Compound, Symmetry, Functional, Result
Sn3O2F2, #36, r2SCAN+rVV10, cell volume V 483.0 Å³; number of atoms in the cell 28
LiAg2NbSe3S, #8, GGA-PBEsol, cell volume V (16 atoms) 445.0 Å³
CoIn2IO8, Cmmm, r²SCAN, cell volume V (24 atoms) 285.8 Å³; volume per atom 11.91 Å³
TiNbAl6, #123, SevenNet-0 (machine-learned potential), cell volume V 127.8 Å³; number of atoms in the cell 8
Cs3Cr2F12, R3m, r2SCAN+U, "cell volume V (hexagonal axes, Z = 3) 1030 Å³"
Heusler Ru2FeSi, -, r²SCAN, cell volume V (16 atoms) 203.1 Å³
TiSe2, I41/amd, WC, cell volume V (Z = 4) 255.3 Å³; volume per atom 21.27 Å³
ZrTaC2, #166, GGA-PBE, cell volume V (hexagonal axes) 144.5 Å³; number of atoms in the cell 12
Ti3Ni2Ga6, #59, GGA-PBE, cell volume V (Z = 2) 326.7 Å³; volume per atom 14.85 Å³
C6H16I2N2Pd, #15, rVV10, cell volume V 1161 Å³; number of atoms in the cell 108
BaSrPt2Ga3, #8, r²SCAN, cell volume V 319.4 Å³; number of formula units Z 2; volume per atom 22.82 Å³
LiSrBi, #62, HSE, cell volume V 346.4 Å³; number of atoms in the cell 12